Computed values

With r2SCAN+rVV10, we obtain for Ar(100) on a Bi4Si3O12(100) substrate, lattice match 2 a shortest film–substrate distance of 3.23 Å.
Calculations on CaFeTi2O6 (space group P42/nmc) with r2SCAN+U yield an E above hull of 11 meV/atom and a theoretical density of 4.49 g cm⁻³.